DFT results

tetragonal CoNi4Zn2Si8 (space group I4/m), spin-orbit: if heavy | DFT (r2SCAN) | ω_ln: 21.6 meV | clean-limit London penetration depth (r2SCAN, with any spin-orbit correction): 46 nm | coherence length ξ of the defect-free superconductor from r2SCAN, with any correction for spin-orbit interaction: 535 nm | superconducting gap variation across the Fermi surface (r2SCAN, SOC-corrected where applicable): 43 % | product λ⟨ω²⟩ of EPC constant and mean square phonon frequency in r2SCAN, with any SOC correction: 389 meV²
trigonal ScBeB2 (space group P-3m1), spin-orbit: if heavy | DFT (r2SCAN) | ω_ln: 43.8 meV | clean-limit London penetration depth (r2SCAN, with any spin-orbit correction): 46 nm | coherence length ξ of the defect-free superconductor from r2SCAN, with any correction for spin-orbit interaction: 133 nm | superconducting gap variation across the Fermi surface (r2SCAN, SOC-corrected where applicable): 54 % | product λ⟨ω²⟩ of EPC constant and mean square phonon frequency in r2SCAN, with any SOC correction: 1482 meV²
cubic TiNbRu2 (space group Fm-3m) | DFT-PBEsol | ω_ln: 15.8 meV | clean-limit London penetration depth: 64 nm | coherence length ξ of the defect-free superconductor: 9 nm | relative spread of the superconducting gap Δ_k across the Fermi surface: 27 % | λ⟨ω²⟩: 428 meV²